BaLaMnNbO6 [P1, #1]
functional: r²SCAN+U
K_0: 138 GPa